Simulation summary

At the r2SCAN meta-GGA level, NbPd6Ag5 [Cmmm, no. 65] shows an unscreened Drude plasma energy of 4.11 eV, a minimum Drude plasma frequency over polarization directions of 3.50 eV, a plasmonic quality factor −ε_1/ε_2 at 633 nm of 0.13, a percentage of solar radiation absorbed by an opaque slab of 37 %, a T_lum (film thickness 10 nm) of 14 % and an energy width ΔE of the hyperbolic window of 0.00 eV. At the r2SCAN meta-GGA level, ScRuZn [I4mm] shows an unscreened Drude plasma energy of 3.70 eV, a minimum Drude plasma frequency over polarization directions of 2.67 eV, a lowest plasmon frequency of 14.50 eV, an interband absorption edge of 0.47 eV, a percentage of solar radiation absorbed by an opaque slab of 51 % and a T_lum (film thickness 10 nm) of 27 %. According to r2SCAN meta-GGA, CaYRh2As2 [P-3m1] has an unscreened Drude plasma energy of 5.17 eV, a minimum Drude plasma frequency over polarization directions of 2.57 eV, a lowest plasmon frequency of 15.84 eV, a plasmonic quality factor −ε_1/ε_2 at 633 nm of 0.03, a percentage of solar radiation absorbed by an opaque slab of 42 % and a T_lum (film thickness 10 nm) of 43 %. According to r2SCAN meta-GGA, CaCu4Sn2 [I4/mcm, no. 140] has an unscreened Drude plasma energy of 5.01 eV, a minimum Drude plasma frequency over polarization directions of 4.92 eV, a lowest plasmon frequency of 13.20 eV, a percentage of solar radiation absorbed by an opaque slab of 43 %, a T_lum (film thickness 10 nm) of 22 % and an energy width ΔE of the hyperbolic window of 0.00 eV. At the r2SCAN meta-GGA level, Zr3GeN2 [P6_3/mmc, no. 194] shows an unscreened Drude plasma energy of 4.14 eV, a minimum Drude plasma frequency over polarization directions of 3.95 eV, a lowest plasmon frequency of 15.39 eV, a plasmonic quality factor −ε_1/ε_2 at 633 nm of 0.65, a percentage of solar radiation absorbed by an opaque slab of 34 % and a T_lum (film thickness 10 nm) of 21 %. According to r2SCAN meta-GGA, Ca8AgSn2 [C2/m, no. 12] has an unscreened Drude plasma energy of 2.28 eV, a minimum Drude plasma frequency over polarization directions of 1.88 eV, a lowest plasmon frequency of 10.69 eV, a plasmonic quality factor −ε_1/ε_2 at 633 nm of 0.10, a percentage of solar radiation absorbed by an opaque slab of 48 % and a T_lum (film thickness 10 nm) of 38 %. According to r2SCAN+rVV10, BaAg6Bi2 [P4/mmm] has an unscreened Drude plasma energy of 4.54 eV, a minimum Drude plasma frequency over polarization directions of 4.41 eV, a lowest plasmon frequency of 9.32 eV, a plasmonic quality factor −ε_1/ε_2 at 633 nm of 0.19 and a percentage of solar radiation absorbed by an opaque slab of 44 %. At the r2SCAN meta-GGA level, HfTi2NiCu2Al3 [Amm2, no. 38] shows an unscreened Drude plasma energy of 2.42 eV, a minimum Drude plasma frequency over polarization directions of 1.67 eV, a lowest plasmon frequency of 16.39 eV, a plasmonic quality factor −ε_1/ε_2 at 633 nm of 0.03, a percentage of solar radiation absorbed by an opaque slab of 43 % and a T_lum (film thickness 10 nm) of 23 %. According to r2SCAN meta-GGA, Ni2PdAl2 [P4/mbm, no. 127] has an unscreened Drude plasma energy of 5.32 eV, a minimum Drude plasma frequency over polarization directions of 4.83 eV, a lowest plasmon frequency of 16.65 eV, a plasmonic quality factor −ε_1/ε_2 at 633 nm of 0.32, a percentage of solar radiation absorbed by an opaque slab of 39 % and a T_lum (film thickness 10 nm) of 30 %. According to r2SCAN meta-GGA, YSc2Ni4Ge4 [Immm, no. 71] has an unscreened Drude plasma energy of 2.66 eV, a minimum Drude plasma frequency over polarization directions of 2.03 eV, a lowest plasmon frequency of 16.72 eV, a percentage of solar radiation absorbed by an opaque slab of 50 %, a T_lum (film thickness 10 nm) of 24 % and an energy width ΔE of the hyperbolic window of 0.00 eV. According to r2SCAN meta-GGA, NbPd8 [I4/mmm, no. 139] has an unscreened Drude plasma energy of 4.81 eV, a minimum Drude plasma frequency over polarization directions of 4.44 eV, a lowest plasmon frequency of 8.46 eV, a plasmonic quality factor −ε_1/ε_2 at 633 nm of 0.15, a percentage of solar radiation absorbed by an opaque slab of 34 % and a T_lum (film thickness 10 nm) of 13 %. According to r2SCAN meta-GGA, Mg8Pt2Au [Immm, no. 71] has an unscreened Drude plasma energy of 5.71 eV, a minimum Drude plasma frequency over polarization directions of 4.84 eV, a lowest plasmon frequency of 12.62 eV, a plasmonic quality factor −ε_1/ε_2 at 633 nm of 1.2, a percentage of solar radiation absorbed by an opaque slab of 26 % and a T_lum (film thickness 10 nm) of 37 %. According to r2SCAN meta-GGA, SrMgGa [C2/m, no. 12] has an unscreened Drude plasma energy of 3.62 eV, a minimum Drude plasma frequency over polarization directions of 2.62 eV, a lowest plasmon frequency of 10.79 eV, a plasmonic quality factor −ε_1/ε_2 at 633 nm of 0.33, a percentage of solar radiation absorbed by an opaque slab of 42 % and a T_lum (film thickness 10 nm) of 29 %. According to r2SCAN meta-GGA, MgNi4P2 [R-3m, no. 166] has an unscreened Drude plasma energy of 5.17 eV, a minimum Drude plasma frequency over polarization directions of 3.92 eV, a lowest plasmon frequency of 19.30 eV, a percentage of solar radiation absorbed by an opaque slab of 40 %, a T_lum (film thickness 10 nm) of 28 % and an energy width ΔE of the hyperbolic window of 0.00 eV. According to r2SCAN meta-GGA, CaZn2Sn2 [C2/m] has an unscreened Drude plasma energy of 1.89 eV, a minimum Drude plasma frequency over polarization directions of 1.33 eV, a lowest plasmon frequency of 12.63 eV, a percentage of solar radiation absorbed by an opaque slab of 40 %, a T_lum (film thickness 10 nm) of 14 % and an energy width ΔE of the hyperbolic window of 0.00 eV. According to r2SCAN meta-GGA, CaNi3Ge2 [P6_3/mmc, no. 194] has an unscreened Drude plasma energy of 5.11 eV, a minimum Drude plasma frequency over polarization directions of 1.84 eV, a lowest plasmon frequency of 15.20 eV, a plasmonic quality factor −ε_1/ε_2 at 633 nm of 0.28, a percentage of solar radiation absorbed by an opaque slab of 41 % and a T_lum (film thickness 10 nm) of 40 %. According to r2SCAN meta-GGA, Pt12Zn3Ga [P4/mmm] has an unscreened Drude plasma energy of 5.15 eV, a minimum Drude plasma frequency over polarization directions of 4.48 eV, a percentage of solar radiation absorbed by an opaque slab of 34 %, a T_lum (film thickness 10 nm) of 14 %, an energy width ΔE of the hyperbolic window of 0.00 eV and an average interband dielectric loss factor ε″ over the 800–2500 nm band of 36. According to r2SCAN meta-GGA, TiNb2Ir [Ama2] has an unscreened Drude plasma energy of 4.07 eV, a minimum Drude plasma frequency over polarization directions of 3.91 eV, a lowest plasmon frequency of 13.55 eV, a plasmonic quality factor −ε_1/ε_2 at 633 nm of 0.16, a percentage of solar radiation absorbed by an opaque slab of 35 % and a T_lum (film thickness 10 nm) of 12 %. At the r2SCAN meta-GGA level, Pd4In3Ga [P4/mmm] shows an unscreened Drude plasma energy of 7.32 eV, a minimum Drude plasma frequency over polarization directions of 6.70 eV, a lowest plasmon frequency of 12.14 eV, a plasmonic quality factor −ε_1/ε_2 at 633 nm of 0.57, a percentage of solar radiation absorbed by an opaque slab of 30 % and a T_lum (film thickness 10 nm) of 43 %. According to r2SCAN meta-GGA, TiV5C3 [C2/m, no. 12] has an unscreened Drude plasma energy of 3.28 eV, a minimum Drude plasma frequency over polarization directions of 2.85 eV, a lowest plasmon frequency of 16.52 eV, a percentage of solar radiation absorbed by an opaque slab of 43 %, a T_lum (film thickness 10 nm) of 20 % and an energy width ΔE of the hyperbolic window of 0.00 eV. According to r2SCAN meta-GGA, Mg6AgZn5 [Cmmm, no. 65] has an unscreened Drude plasma energy of 7.67 eV, a minimum Drude plasma frequency over polarization directions of 7.42 eV, a lowest plasmon frequency of 11.38 eV, a plasmonic quality factor −ε_1/ε_2 at 633 nm of 3.0, a percentage of solar radiation absorbed by an opaque slab of 14 % and a T_lum (film thickness 10 nm) of 24 %. At the r2SCAN meta-GGA level, full-Heusler Ni2MnSn shows an unscreened Drude plasma energy of 6.24 eV, a lowest plasmon frequency of 14.55 eV, a percentage of solar radiation absorbed by an opaque slab of 44 %, a T_lum (film thickness 10 nm) of 38 % and an average interband dielectric loss factor ε″ over the 800–2500 nm band of 11. At the r2SCAN meta-GGA level, Ti6P2N [C2/m] shows an unscreened Drude plasma energy of 2.87 eV, a minimum Drude plasma frequency over polarization directions of 1.86 eV, a lowest plasmon frequency of 19.53 eV, a percentage of solar radiation absorbed by an opaque slab of 45 %, a T_lum (film thickness 10 nm) of 21 % and an energy width ΔE of the hyperbolic window of 0.00 eV. At the r2SCAN meta-GGA level, Nb5Rh6Ga [Immm, no. 71] shows an unscreened Drude plasma energy of 2.73 eV, a minimum Drude plasma frequency over polarization directions of 2.02 eV, a lowest plasmon frequency of 13.45 eV, a percentage of solar radiation absorbed by an opaque slab of 38 %, a T_lum (film thickness 10 nm) of 16 % and an energy width ΔE of the hyperbolic window of 0.00 eV. According to r2SCAN+rVV10, LaPTe [P2_1/m, no. 11] has an unscreened Drude plasma energy of 1.76 eV, a minimum Drude plasma frequency over polarization directions of 1.14 eV, a lowest plasmon frequency of 14.97 eV, a percentage of solar radiation absorbed by an opaque slab of 64 %, a T_lum (film thickness 10 nm) of 43 % and an energy width ΔE of the hyperbolic window of 0.00 eV. According to r2SCAN meta-GGA, Sr2Ir2Si2B [C2/m] has an unscreened Drude plasma energy of 3.30 eV, a minimum Drude plasma frequency over polarization directions of 1.98 eV, a lowest plasmon frequency of 14.36 eV, a percentage of solar radiation absorbed by an opaque slab of 56 %, a T_lum (film thickness 10 nm) of 37 % and an energy width ΔE of the hyperbolic window of 0.00 eV. At the r2SCAN meta-GGA level, ordered CaMg0.5Zn0.5 [P4/mmm, no. 123] shows an unscreened Drude plasma energy of 5.64 eV, a minimum Drude plasma frequency over polarization directions of 5.43 eV, a lowest plasmon frequency of 10.72 eV, a plasmonic quality factor −ε_1/ε_2 at 633 nm of 0.35, a percentage of solar radiation absorbed by an opaque slab of 32 % and a T_lum (film thickness 10 nm) of 35 %. At the r2SCAN meta-GGA level, ordered NiAs0.5P0.5 [P2_1/c, no. 14] shows an unscreened Drude plasma energy of 2.75 eV, a minimum Drude plasma frequency over polarization directions of 2.52 eV, a lowest plasmon frequency of 20.74 eV, a plasmonic quality factor −ε_1/ε_2 at 633 nm of 0.01, a percentage of solar radiation absorbed by an opaque slab of 42 % and a T_lum (film thickness 10 nm) of 22 %. According to r2SCAN+U, Li4CeCu3F12 [Im-3, no. 204] has an unscreened Drude plasma energy of 0.16 eV, an interband absorption edge of 4.67 eV, a percentage of solar radiation absorbed by an opaque slab of 94 %, a T_lum (film thickness 10 nm) of 99 % and an average interband dielectric loss factor ε″ over the 800–2500 nm band of 0.00. At the r2SCAN meta-GGA level, Hf2VAuN [P4/mmm, no. 123] shows an unscreened Drude plasma energy of 3.31 eV, a lowest plasmon frequency of 13.60 eV, a percentage of solar radiation absorbed by an opaque slab of 51 %, a T_lum (film thickness 10 nm) of 21 %, an energy width ΔE of the hyperbolic window of 0.00 eV and an average interband dielectric loss factor ε″ over the 800–2500 nm band of 19. At the r2SCAN+rVV10 level, Ag2AuGeSe4 [I-4] shows an unscreened Drude plasma energy of 2.56 eV, a minimum Drude plasma frequency over polarization directions of 2.45 eV, a lowest plasmon frequency of 14.20 eV, a percentage of solar radiation absorbed by an opaque slab of 70 %, a T_lum (film thickness 10 nm) of 65 % and an energy width ΔE of the hyperbolic window of 0.00 eV. At the r2SCAN meta-GGA level, CaMg4Pd15 [P4/mmm, no. 123] shows an unscreened Drude plasma energy of 4.78 eV, a minimum Drude plasma frequency over polarization directions of 4.38 eV, a plasmonic quality factor −ε_1/ε_2 at 633 nm of 0.25, a percentage of solar radiation absorbed by an opaque slab of 35 %, a T_lum (film thickness 10 nm) of 26 % and an energy width ΔE of the hyperbolic window of 0.00 eV.